r2SCAN + SOC predicts that Bi2PdO4 [P4/ncc] (remark: The undoped crystal's own electrons and holes change the coefficient by 10 μV/K or more up to 10¹⁹ per cm³ at 300 K, up to 10²⁰ at 600 K and up to 10²⁰ at 900 K, and the second set's often at heavier doping and lower temperature too. Those values hang on the gap, and on giving electrons and holes the same relaxation time. r2SCAN usually makes a gap too narrow. HSE06 gives these bands a gap of 1.43 eV) has a conductivity-to-relaxation-time ratio (undoped, a direction, 300 K) of 0.042 ×10¹⁸ per Ω m s, a conductivity-to-relaxation-time ratio (undoped, a direction, 600 K) of 0.91 ×10¹⁸ per Ω m s, a conductivity-to-relaxation-time ratio (undoped, a direction, 900 K) of 2.9 ×10¹⁸ per Ω m s, an intrinsic c-axis conductivity per unit relaxation time (σ_c/τ) at T = 300 K of 0.11 ×10¹⁸ per Ω m s, an intrinsic c-axis conductivity per unit relaxation time (σ_c/τ) at T = 600 K of 2.5 ×10¹⁸ per Ω m s and an intrinsic c-axis conductivity per unit relaxation time (σ_c/τ) at T = 900 K of 8.3 ×10¹⁸ per Ω m s. HSE06 + SOC gives Sr3Mg2Cu2Sb4 [P-3m1] an undoped conductivity σ divided by scattering time τ at 300 K of 1.9e-05 ×10¹⁸ per Ω m s, an undoped conductivity σ divided by scattering time τ at 600 K of 0.018 ×10¹⁸ per Ω m s and an undoped conductivity σ divided by scattering time τ at 900 K of 0.22 ×10¹⁸ per Ω m s. r2SCAN + SOC gives Ba3CrO6 [Cmc2_1] (remark: The undoped crystal's own electrons and holes change the coefficient by 10 μV/K or more up to 10¹⁸ per cm³ at 600 K and up to 10¹⁹ at 900 K, and the second set's often at heavier doping and lower temperature too. Those values hang on the gap, and on giving electrons and holes the same relaxation time. r2SCAN usually makes a gap too narrow. HSE06 gives these bands a gap of 1.86 eV) a conductivity-to-relaxation-time ratio (undoped, a direction, 600 K) of 0.00020 ×10¹⁸ per Ω m s, a conductivity-to-relaxation-time ratio (undoped, a direction, 900 K) of 0.0043 ×10¹⁸ per Ω m s, a relaxation-time-normalized electrical conductivity of the undoped crystal parallel to the b axis at 600 K of 0.00019 ×10¹⁸ per Ω m s, a relaxation-time-normalized electrical conductivity of the undoped crystal parallel to the b axis at 900 K of 0.0037 ×10¹⁸ per Ω m s, an intrinsic c-axis conductivity per unit relaxation time (σ_c/τ) at T = 600 K of 0.0057 ×10¹⁸ per Ω m s and an intrinsic c-axis conductivity per unit relaxation time (σ_c/τ) at T = 900 K of 0.14 ×10¹⁸ per Ω m s. r2SCAN + SOC gives Ba8As5F [I-4] (remark: The undoped crystal's own electrons and holes change the coefficient by 10 μV/K or more up to 10¹⁸ per cm³ at 900 K, and the second set's often at heavier doping and lower temperature too. Those values hang on the gap, and on giving electrons and holes the same relaxation time. r2SCAN usually makes a gap too narrow. HSE06 gives these bands a gap of 1.40 eV) a conductivity-to-relaxation-time ratio (undoped, a direction, 600 K) of 6.2e-05 ×10¹⁸ per Ω m s, a conductivity-to-relaxation-time ratio (undoped, a direction, 900 K) of 0.0043 ×10¹⁸ per Ω m s, an intrinsic c-axis conductivity per unit relaxation time (σ_c/τ) at T = 600 K of 0.00013 ×10¹⁸ per Ω m s and an intrinsic c-axis conductivity per unit relaxation time (σ_c/τ) at T = 900 K of 0.0091 ×10¹⁸ per Ω m s. r2SCAN + SOC gives BiInSe3 [Cmc2_1] (remark: The undoped crystal's own electrons and holes change the coefficient by 10 μV/K or more up to 10¹⁸ per cm³ at 900 K, and the second set's often at heavier doping and lower temperature too. Those values hang on the gap, and on giving electrons and holes the same relaxation time. r2SCAN usually makes a gap too narrow. HSE06 gives these bands a gap of 1.15 eV) a conductivity-to-relaxation-time ratio (undoped, a direction, 600 K) of 0.00063 ×10¹⁸ per Ω m s, a conductivity-to-relaxation-time ratio (undoped, a direction, 900 K) of 0.031 ×10¹⁸ per Ω m s, a relaxation-time-normalized electrical conductivity of the undoped crystal parallel to the b axis at 600 K of 0.00031 ×10¹⁸ per Ω m s, a relaxation-time-normalized electrical conductivity of the undoped crystal parallel to the b axis at 900 K of 0.013 ×10¹⁸ per Ω m s, an intrinsic c-axis conductivity per unit relaxation time (σ_c/τ) at T = 600 K of 0.00031 ×10¹⁸ per Ω m s and an intrinsic c-axis conductivity per unit relaxation time (σ_c/τ) at T = 900 K of 0.014 ×10¹⁸ per Ω m s. HSE06 + SOC gives CoAuS2 [P63/mmc] an undoped conductivity σ divided by scattering time τ at 600 K of 0.00011 ×10¹⁸ per Ω m s and an undoped conductivity σ divided by scattering time τ at 900 K of 0.0093 ×10¹⁸ per Ω m s. HSE06 + SOC predicts that YbMgGa4 [P-6m2] has an undoped conductivity σ divided by scattering time τ at 300 K of 290 ×10¹⁸ per Ω m s, an undoped conductivity σ divided by scattering time τ at 600 K of 290 ×10¹⁸ per Ω m s and an undoped conductivity σ divided by scattering time τ at 900 K of 290 ×10¹⁸ per Ω m s. HSE06 + SOC gives Ba4As2S [I-42d] an undoped conductivity σ divided by scattering time τ at 900 K of 0.00017 ×10¹⁸ per Ω m s. r2SCAN + SOC gives ordered Ba0.5Sr0.5AgP [P-3m1] (remark: The undoped crystal's own electrons and holes change the coefficient by 10 μV/K or more up to 10¹⁹ per cm³ at 600 K and up to 10¹⁹ at 900 K, and the second set's often at heavier doping and lower temperature too. Those values hang on the gap, and on giving electrons and holes the same relaxation time. r2SCAN usually makes a gap too narrow. HSE06 gives these bands a gap of 0.72 eV) an undoped conductivity σ divided by scattering time τ at 300 K of 0.0024 ×10¹⁸ per Ω m s, an undoped conductivity σ divided by scattering time τ at 600 K of 0.27 ×10¹⁸ per Ω m s and an undoped conductivity σ divided by scattering time τ at 900 K of 1.6 ×10¹⁸ per Ω m s. r2SCAN + SOC predicts that aluminium monotelluride [P6_3/mmc] (remark: The undoped crystal's own electrons and holes change the coefficient by 10 μV/K or more up to 10¹⁸ per cm³ at 900 K, and the second set's often at heavier doping and lower temperature too. Those values hang on the gap, and on giving electrons and holes the same relaxation time. r2SCAN usually makes a gap too narrow. HSE06 gives these bands a gap of 1.38 eV) has a conductivity-to-relaxation-time ratio (undoped, a direction, 600 K) of 0.00020 ×10¹⁸ per Ω m s, a conductivity-to-relaxation-time ratio (undoped, a direction, 900 K) of 0.012 ×10¹⁸ per Ω m s, an intrinsic c-axis conductivity per unit relaxation time (σ_c/τ) at T = 600 K of 0.00040 ×10¹⁸ per Ω m s and an intrinsic c-axis conductivity per unit relaxation time (σ_c/τ) at T = 900 K of 0.021 ×10¹⁸ per Ω m s. r2SCAN + SOC gives Ba7In2Se6F8 [C2/m] an undoped conductivity σ divided by scattering time τ at 900 K of 0.00028 ×10¹⁸ per Ω m s. r2SCAN + SOC gives KZnAs [P6_3/mmc] (remark: The undoped crystal's own electrons and holes change the coefficient by 10 μV/K or more up to 10¹⁸ per cm³ at 900 K, and the second set's often at heavier doping and lower temperature too. Those values hang on the gap, and on giving electrons and holes the same relaxation time. r2SCAN usually makes a gap too narrow. HSE06 gives these bands a gap of 1.15 eV) a conductivity-to-relaxation-time ratio (undoped, a direction, 600 K) of 0.0014 ×10¹⁸ per Ω m s, a conductivity-to-relaxation-time ratio (undoped, a direction, 900 K) of 0.040 ×10¹⁸ per Ω m s, an intrinsic c-axis conductivity per unit relaxation time (σ_c/τ) at T = 600 K of 0.00024 ×10¹⁸ per Ω m s and an intrinsic c-axis conductivity per unit relaxation time (σ_c/τ) at T = 900 K of 0.0070 ×10¹⁸ per Ω m s.